DFT results

Formula  Space group  Method  Unit-cell volume (Z = 1) [Å³]
BaY$_{3}$Al$_{8}$  P3m1, #156  PET-OMat-S (machine-learned potential)  260.0